Computed values

| Formula | Symmetry | Method | Remark | Result |
|---|---|---|---|---|
| Sr5Fe6O18 (strontium iron oxide) | Immm, orthorhombic | r2SCAN | - | unit-cell volume 653.1 Å³; number of atoms in the cell 58; volume per atom 11.26 Å³ |
| Li2Ni3O6 (lithium nickel oxide) | P-1, triclinic | r²SCAN+U | - | unit-cell volume (Z = 1) 100.2 Å³ |
| C8H4N2S2 | P21/c | SevenNet-0+D3(BJ) (machine-learned potential) | doubtful: it relaxed to a cell whose proportions differ from the given one's by over 8% | unit-cell volume (Z = 2) 367.4 Å³ |
| Ti2V4CN5 | P3m1 | PBEsol | - | unit-cell volume (12 atoms) 106.2 Å³; volume per atom 8.846 Å³ |
| FeNi4Al intermetallic | C2/m, monoclinic | EAM (force field) | - | unit-cell volume (Z = 2) 140.5 Å³ |
| Ti2GaN (titanium gallium nitride) | P63/mmc, hexagonal | r2SCAN | - | unit-cell volume (8 atoms) 103.2 Å³ |
| Zr5CoSb3 (zirconium cobalt antimonide) | P63/mcm, hexagonal | r²SCAN+rVV10 | - | unit-cell volume (18 atoms) 368.8 Å³ |
| YBiV2O8 (yttrium bismuth vanadium oxide) | I-4m2, tetragonal | LDA | - | unit-cell volume (Z = 2) 321.3 Å³ |
| InGa2AsP2 | Imm2, orthorhombic | r²SCAN+rVV10 | - | unit-cell volume (Z = 2) 270.8 Å³; volume per atom 22.57 Å³ |
| Sc2Ir5AlB2 | P4/mbm | r2SCAN | - | unit-cell volume (Z = 2) 265.0 Å³ |
| GaScN2 | P-6m2 | MACE-MPA-0 (machine-learned potential) | - | unit-cell volume 49.69 Å³; number of formula units Z 1 |
| SnSi3 | Cmcm | MS2 | - | unit-cell volume 373.5 Å³; number of formula units Z 4; volume per atom 23.34 Å³ |